First-principles data

Hf2VSe4Te2 (space group P3m1, No. 156), at the lattice parameters of Hf2SnSe4Te2 by PBEsol+DMFT (remark: doubtful: the k-mesh, or the interpolation on it, may be too coarse) => electronic heat capacity coefficient γ 77.562 mJ/(mol K²)
MgTiAu2Si2 (space group P-6m2, No. 187) by PBEsol+DMFT => electronic heat capacity coefficient γ 11.460 mJ/(mol K²)
SrRuPb2O6(001) (space group P21/c, No. 14), t_film = 8.3 Å by PBEsol+DMFT => electronic heat capacity coefficient γ 34.04 mJ/(mol K²)
Zr2V3Al (space group R-3m, No. 166) by PBEsol+DMFT => electronic heat capacity coefficient γ 32.562 mJ/(mol K²)
RhPt (space group Pm-3m, No. 221) by PBEsol+DMFT => electronic heat capacity coefficient γ 8.716 mJ/(mol K²)
TiMoSSe3 (space group P3m1, No. 156), under biaxial strain of +1.6% in the (0001) plane by PBEsol+DMFT => electronic heat capacity coefficient γ 3.690 mJ/(mol K²)
HfPd9Ga2 (space group P4/mmm), on the lattice of HfPd9Sn2 by PBEsol+DMFT => electronic heat capacity coefficient γ 17.58 mJ/(mol K²)
Ba2IrPdO6 (space group Fm-3m) by PBEsol+DMFT => electronic heat capacity coefficient γ 51.29 mJ/(mol K²)
Sr2Ru4GaGeAs2 (space group Amm2, No. 38) by PBEsol+DMFT => electronic heat capacity coefficient γ 12.86 mJ/(mol K²)
LaFe4Al8 (space group I4/mmm, No. 139) by PBEsol+DMFT => electronic heat capacity coefficient γ 128.86 mJ/(mol K²)
Hf4TiC5(100) (space group I4/m, No. 87), t_film = 3.6 Å by PBEsol+DMFT => electronic heat capacity coefficient γ 12.63 mJ/(mol K²)
Mo2Au (space group I4/mmm, No. 139) by PBEsol+DMFT => electronic heat capacity coefficient γ 5.835 mJ/(mol K²)